DFT results

Task: estimate the HSE06 result for SnSi₄C [Imm2].
Answer: volume 18.4 Å³ per atom